Calculated properties

| Compound | Symmetry | System | Theory | Volume [Å³ per atom] |
|---|---|---|---|---|
| In₇Pb₅ | Pmm2, orthorhombic | +1.5% biaxial strain in the (001) plane | r²SCAN+SOC | 28.9 |